Q: What does r2SCAN give for PtMoW2 (space group P4/mmm)?
A: The volume of the unit cell (Z = 1) is 62.29 Å³.

Q: What does r2SCAN give for Fe4Lu3TbSi8 (space group Pmm2)?
A: The volume of the unit cell (16 atoms) is 258.9 Å³.

Task: estimate the PBE result for Au2K (space group Fd-3m).
Answer: volume of the unit cell 559.7 Å³, number of formula units Z 8 and volume per atom 23.32 Å³

Task: estimate the PET-OMAD-S (machine-learned potential) result for ordered Cd0.75Hg0.25Se (space group P-43m).
Answer: volume of the unit cell (8 atoms) 226.4 Å³ and volume per atom 28.30 Å³

Task: estimate the MACE-MPA-0 (machine-learned potential) result for Fe2Pt3Ni2 (space group R3m).
Answer: volume of the unit cell (hexagonal axes, 21 atoms) 286.2 Å³

Task: estimate the r²SCAN+D3(BJ) result for As2SO2 (space group C2).
Answer: volume of the unit cell (10 atoms) 191.2 Å³

Q: What does r2SCAN give for KLi7O8 (space group P-3m1)?
A: The volume of the unit cell is 144.6 Å³ and the number of formula units Z is 1.

Task: estimate the r2SCAN result for CaO6 (space group Pmm2).
Answer: volume of the unit cell (Z = 1) 87.85 Å³

Q: What does r2SCAN give for Hg3Pb2SSe4 (space group R3m) (remark: doubtful: the cells may differ in a second way, such as a distortion that only some of them made, so their differences needn't come from the stated change)?
A: The volume of the unit cell (hexagonal axes, 30 atoms) is 884.7 Å³.

Q: What does r²SCAN+rVV10 give for FeMnRb2Se4 (space group Fddd)?
A: The volume of the unit cell (64 atoms) is 1875 Å³.

Task: estimate the MS0 result for W4Rh (space group I4/m).
Answer: volume of the unit cell 153.8 Å³ and number of atoms in the cell 10

Q: What does r²SCAN+rVV10 give for Cs2UO4 (cesium monouranate) (space group Pbam)?
A: The volume of the unit cell is 291.8 Å³ and the number of formula units Z is 2.

Task: estimate the LDA result for InGa3Sb4 (space group R3m).
Answer: volume of the unit cell (hexagonal axes, 24 atoms) 702.8 Å³ and volume per atom 29.28 Å³

Task: estimate the PBEsol result for Pb3Zn3S2Se4 (space group P3m1).
Answer: volume of the unit cell 333.9 Å³, number of atoms in the cell 12 and volume per atom 27.82 Å³

Task: estimate the rev-vdW-DF2 result for C (space group R-3m).
Answer: volume of the unit cell (hexagonal axes) 107.5 Å³ and number of atoms in the cell 12

Task: estimate the PET-OMat-S (machine-learned potential) result for Ir3Co5Ti8 (space group I4/mmm).
Answer: volume of the unit cell (Z = 2) 451.9 Å³

Q: What does HSE06 give for Ba2IrC6 (space group Fm-3m)?
A: The volume of the unit cell (36 atoms) is 488.8 Å³ and the volume per atom is 13.58 Å³.

Q: What does PBEsol give for Cd4HgSe5 (space group R3m)?
A: The volume of the unit cell (hexagonal axes) is 848.2 Å³, the number of formula units Z is 3 and the volume per atom is 28.27 Å³.

Task: estimate the r²SCAN+U result for MgCaGeO4 (space group Pnma).
Answer: volume of the unit cell 358.1 Å³ and number of atoms in the cell 28

Q: What does PBE+U give for In4Ir4Eu3 (space group I-43m)?
A: The volume of the unit cell is 550.2 Å³ and the number of atoms in the cell is 22.

Q: What does PBEsol give for NiPdGe2 (space group P21/m)?
A: The volume of the unit cell is 116.0 Å³ and the number of atoms in the cell is 8.

Task: estimate the LDA result for Hf2AlRbS4O2 (space group Cmmm).
Answer: volume of the unit cell (Z = 2) 393.8 Å³

Q: What does r2SCAN give for ScCsS2O8 (space group P-3m1)?
A: The volume of the unit cell is 205.6 Å³ and the number of atoms in the cell is 12.

Q: What does r2SCAN give for ZnCaO2 (space group P-6m2)?
A: The volume of the unit cell (Z = 1) is 55.45 Å³.

Task: estimate the PBEsol result for Na2SrGeS4 (space group I-42m).
Answer: volume of the unit cell 377.6 Å³ and number of formula units Z 2

Task: estimate the PBE result for A15 V3Sb (space group Pm-3n).
Answer: volume of the unit cell (Z = 2) 120.0 Å³

Q: What does HSE06 give for MoTa2W3 (space group P2/m)?
A: The volume of the unit cell is 97.97 Å³ and the number of formula units Z is 1.

Q: What does r²SCAN+SOC give for Ga2AlW6C3 (space group Cm)?
A: The volume of the unit cell is 311.8 Å³, the number of formula units Z is 2 and the volume per atom is 12.99 Å³.

Q: What does PBEsol give for TaCo5Al4 (space group P4/mmm)?
A: The volume of the unit cell (Z = 1) is 118.0 Å³ and the volume per atom is 11.80 Å³.

Q: What does r2SCAN give for V4CrNi (space group P4/mmm)?
A: The volume of the unit cell is 74.52 Å³ and the number of atoms in the cell is 6.

Task: estimate the PBEsol result for D022 titanium trialuminide (space group I4/mmm).
Answer: volume of the unit cell 124.8 Å³ and number of atoms in the cell 8

Q: What does PBEsol give for spinel germanium(IV) nitride?
A: The volume of the unit cell is 557.8 Å³ and the number of formula units Z is 8.